BiInO₃(010) (Pna2₁)/MgRh₂O₄(110) (Fd-3m)
functional: r2SCAN+rVV10
work of separation: 2.59 J/m²
shortest distance across: 1.97 Å
interface dipole: -0.32 eV